First-principles data

crystalline W3TaC4 on amorphous Al2O3 with 7 O/nm² between them by r2SCAN with HSE06 band edges (remark: a learned potential made the glass; doubtful) → hole barrier 3.824 eV